{"compound": "monoclinic calcium hafnium sulfide CaHf2S4", "space_group": "C2/m", "method": "DFT (r2SCAN)", "formation energy from the elements [eV atom⁻¹]": -1.92}